DFT results

r2SCAN predicts that hexagonal ZrCu2Zn9 [#191] has a real part of the dielectric function at 633 nm of -2.5 and an ε2 at 633 nm of 37.

r2SCAN predicts that Sc2MnPd [P4/mmm] has a real part of the dielectric function at 633 nm of -5.8 and an ε2 at 633 nm of 9.5.

r2SCAN gives MnIr2Zn [Fm-3m] a real part of the dielectric function at 633 nm of 3.0 and an ε2 at 633 nm of 28.

r2SCAN gives monoclinic Ni2Pt2Zn3 [#12] a real part of the dielectric function at 633 nm of -7.9 and an ε2 at 633 nm of 19.

r2SCAN gives orthorhombic SrY5In6 [#71] a real part of the dielectric function at 633 nm of -0.77 and an ε2 at 633 nm of 26.

r2SCAN predicts that SrPdCuGa [R3m] has a real part of the dielectric function at 633 nm of -7.1 and an ε2 at 633 nm of 4.4.

r2SCAN gives orthorhombic Ti2Ir3Pt3 [#47] a real part of the dielectric function at 633 nm of 22 and an ε2 at 633 nm of 47.

r2SCAN gives Sr3Mg7Ga4 [C2/m] a real part of the dielectric function at 633 nm of -6.5 and an ε2 at 633 nm of 16.

r2SCAN predicts that orthorhombic Ag3Ga5 [#44] has a real part of the dielectric function at 633 nm of -32 and an ε2 at 633 nm of 23.

r2SCAN gives La3AgZn2 [P4/mmm] a real part of the dielectric function at 633 nm of -5.7 and an ε2 at 633 nm of 17.

r2SCAN predicts that tetragonal Ta5W4Cr [#123] has a real part of the dielectric function at 633 nm of -1.5 and an ε2 at 633 nm of 16.

r2SCAN gives Mg2AgZn2 [C2/c] a real part of the dielectric function at 633 nm of -25 and an ε2 at 633 nm of 26.